Computed values

r2SCAN run on CaBi₂O₆ (P3̄1m) finished: lattice thermal conductivity along the a axis at room temperature from the Boltzmann transport equation with r2SCAN = 8.22 W/m-K, κ_L along b at room temperature (r2SCAN, phonon BTE) = 8.22 W/m-K, lattice thermal conductivity along the c axis at room temperature (BTE, r2SCAN) = 3.73 W/m-K, κ-weighted median phonon MFP (r2SCAN, BTE, 300 K) = 35.5 nm, direction-averaged phonon thermal conductivity of the isotopically pure crystal at room temperature from the Boltzmann transport equation with r2SCAN = 6.74 W/m-K, four-phonon contribution to the total scattering rate of heat-carrying phonons at room temperature (BTE, r2SCAN) = 4.2 %